Q: What does r²SCAN+U give for LiFeSO4F [C2/m]?
A: The volume is 11 Å3/atom.

Q: What does r²SCAN+rVV10 give for C10H18O3 [P-1]?
A: The convex hull distance ΔE_hull is 88 meV atom⁻¹, the E_coh is 4.46 eV per atom and the theoretical density is 1.30 g/cc.

Task: estimate the r²SCAN result for V3GeC [Cmcm].
Answer: formation energy from the elements -0.5 eV per atom

Q: What does r²SCAN+rVV10 give for a Bi(0001) coating on M′-fergusonite-type YTaO4(−111)?
A: The vertical distance across the interface is 2.52 Å.

Q: What does HSE06 + SOC give for the interface of In0.75Ga0.25P with In0.75Al0.25P grown on GaAs(001)?
A: The conduction-band edge of In0.75Al0.25P above that of In0.75Ga0.25P is 0.263 eV, the valence-band edge of In0.75Ga0.25P above that of In0.75Al0.25P is 0.124 eV, the calculated band gap Eg of In0.75Ga0.25P is 1.615 eV and the calculated band gap Eg of In0.75Al0.25P is 2.002 eV.

Task: estimate the r²SCAN+rVV10 result for titanite-type CaSi2O5 [C2/c].
Answer: atomization energy per atom 6.45 eV per atom

Q: What does DD-RSH-CAM give for a K dopant on a Ba site (K(Ba)) in BaGe2O5 [Cmce] (remark: further charges may be stable)?
A: The trap level Et − Ev (0/-) is 2.06 eV and the trap depth Ec − Et (0/-) is 3.45 eV.

Q: What does r²SCAN+rVV10 give for AsTe2 [C2]?
A: The theoretical density is 5.79 g/cc, the signed distance to the hull of all other phases (positive above) is 49 meV atom⁻¹ and the E_coh is 2.65 eV per atom.